Computed values

| compound | symmetry | method | density of states at the Fermi energy including spin-orbit interaction [per eV per atom] |
|---|---|---|---|
| Mo$_{4}$Ir$_{5}$Zn | P4/mmm, no. 123 | DFT (r2SCAN) | 0.48 |